Simulation summary

Task: estimate the DFT (r2SCAN) result for NaVO2F2 (#4).
Answer: isochoric specific heat at 298 K 0.816 J/(g K)

Task: estimate the r²SCAN+U+rVV10 result for alpha-chromium tetrafluoride.
Answer: isochoric specific heat at 298 K 0.760 J/(g K)

Task: estimate the DFT (r2SCAN) result for orthorhombic perovskite TbRhO3.
Answer: isochoric specific heat at 298 K 0.312 J/(g K)

Task: estimate the DFT (r2SCAN) result for KLa2TaO6 (#12).
Answer: isochoric specific heat at 298 K 0.343 J/(g K)

Task: estimate the r²SCAN+rVV10 result for ordered Ba0.5Sr0.5Te0.5Se0.5 (#160).
Answer: isochoric specific heat at 298 K 0.227 J/(g K)